Computed values

1. Pb4Fe3O8Br (P4/mmm): r2SCAN+U energy above hull 22 meV/atom, density 8.25 g/cm³, formation energy with spin-orbit coupling -1.397 eV/atom
2. Pu(HSO4)2(SO4) (P-1): r2SCAN+U energy above hull 0.0 meV/atom, density 4.13 g/cm³
3. CuInHfS3 (P21/m): r2SCAN energy above hull 58 meV/atom, cohesive energy 4.67 eV/atom, density 5.74 g/cm³, formation energy with spin-orbit coupling -1.075 eV/atom
4. AgAl2Te3I (Cm): r2SCAN+rVV10 energy above hull 22 meV/atom, cohesive energy 3.29 eV/atom, density 4.86 g/cm³, formation energy with spin-orbit coupling -0.471 eV/atom
5. TlPdGaF6 (P312): r2SCAN energy above hull 35 meV/atom, cohesive energy 3.78 eV/atom, density 5.32 g/cm³, formation energy with spin-orbit coupling -2.170 eV/atom
6. LaPuCl6 (P-6): r2SCAN+U energy above hull 2 meV/atom, density 4.70 g/cm³
7. RbCuAsCl6 (C2): r2SCAN+U+rVV10 energy above hull 84 meV/atom, density 2.84 g/cm³
8. Sr2LaF8 (Immm): r2SCAN energy above hull 57 meV/atom, cohesive energy 5.22 eV/atom, density 5.06 g/cm³
9. C28H28N2O8 (P-1): r2SCAN+rVV10 energy above hull 196 meV/atom, cohesive energy 5.02 eV/atom, density 1.41 g/cm³
10. CdCl2-type NiI2: r2SCAN+U+rVV10 energy above hull 0.0 meV/atom, density 5.79 g/cm³, formation energy with spin-orbit coupling -0.267 eV/atom [experiment: density = 5.834 g/cm³ (CdCl2 type, 298 K), formation enthalpy = -90 kJ/mol, or -0.311 eV/atom (trigonal, 298 K)]
11. Cd2SnCl8 (I-42m): r2SCAN+rVV10 energy above hull 68 meV/atom, cohesive energy 2.76 eV/atom, density 3.24 g/cm³, formation energy with spin-orbit coupling -1.247 eV/atom
12. Ba2SeS (R-3m): r2SCAN+rVV10 energy above hull 4 meV/atom, cohesive energy 4.98 eV/atom, density 4.67 g/cm³
13. Zr3SiO8 (I-42m): r2SCAN energy above hull 47 meV/atom, cohesive energy 7.24 eV/atom, density 5.53 g/cm³
14. C5H4ClNO2 (P21/c): r2SCAN+rVV10 energy above hull 276 meV/atom, cohesive energy 4.96 eV/atom, density 1.73 g/cm³
15. AgBSe2 (Cm): r2SCAN+rVV10 energy above hull 122 meV/atom, cohesive energy 3.77 eV/atom, density 4.91 g/cm³
16. Fr3Y(AsO4)2 (P-3m1): r2SCAN energy above hull 0.0 meV/atom, density 6.23 g/cm³, formation energy with spin-orbit coupling -2.165 eV/atom
17. Pb3VBr2Cl6 (C2/m): r2SCAN+U+rVV10 energy above hull 95 meV/atom, density 4.88 g/cm³, formation energy with spin-orbit coupling -1.204 eV/atom
18. Ba2HgO2At2 (C2/m): r2SCAN+rVV10 energy above hull 0.0 meV/atom, density 7.37 g/cm³, formation energy with spin-orbit coupling -1.884 eV/atom
19. NaCdPuCl6 (P-31c): r2SCAN+rVV10 energy above hull 43 meV/atom, cohesive energy 3.59 eV/atom, density 4.07 g/cm³, formation energy with spin-orbit coupling -2.016 eV/atom
20. LaAs3O9 (C2221): r2SCAN energy above hull 31 meV/atom, cohesive energy 4.76 eV/atom, density 4.16 g/cm³
21. C4H14N2O10S2V (P-1): r2SCAN+U+rVV10 energy above hull 114 meV/atom, density 2.03 g/cm³
22. RbInPo2 (I4/mcm): r2SCAN+rVV10 energy above hull 0.0 meV/atom, cohesive energy 2.81 eV/atom, density 6.73 g/cm³, formation energy with spin-orbit coupling -0.654 eV/atom
23. Cs2AsH (Cmcm): r2SCAN+rVV10 energy above hull 0.0 meV/atom, cohesive energy 2.24 eV/atom, density 3.54 g/cm³
24. Hg3Se2Br2 (C2/m): r2SCAN+rVV10 energy above hull 0.0 meV/atom, cohesive energy 1.95 eV/atom, density 7.55 g/cm³, formation energy with spin-orbit coupling -0.441 eV/atom [experiment: density = 7.24 g/cm³ (powder)]